Computed values

tetragonal LaNiGa$_{3}$ (space group I4mm) by r²SCAN -> superconducting pairing gap 0.11 meV, superconducting London penetration depth 50 nm, coherence length ξ 780 nm, γ (with electron-phonon mass enhancement) 8.1 mJ/(K² mol of formula units), sum of the spin-up and spin-down DOS at the Fermi energy 0.47 per eV per atom, unscreened plasma energy ħω_pl 4.8 eV
L21 YAu$_{2}$In by r²SCAN -> superconducting pairing gap 0.27 meV, spread in the pairing gap Δ 42 %, superconducting London penetration depth 40 nm, coherence length ξ 410 nm, γ (with electron-phonon mass enhancement) 6.3 mJ/(K² mol of formula units), sum of the spin-up and spin-down DOS at the Fermi energy 0.39 per eV per atom
tetragonal ThIrSi$_{3}$ (space group I4mm) by r²SCAN -> superconducting pairing gap 0.25 meV, spread in the pairing gap Δ 39 %, superconducting London penetration depth 65 nm, coherence length ξ 290 nm, γ (with electron-phonon mass enhancement) 6.3 mJ/(K² mol of formula units), sum of the spin-up and spin-down DOS at the Fermi energy 0.35 per eV per atom